First-principles data

Q: What does HSE06 give for a (110)-oriented surface of calcium chloride in No. 136 (terminated by Cl over Ca2Cl2, from the bulk band edges)?
A: The surface IP is 8.86 eV.

Task: estimate the HSE06 result for the (101) surface of Ag3CuIn4Te8 in P-4 (ending in Ag over Ag and 2 Te, from the bulk band edges).
Answer: surface IP 5.35 eV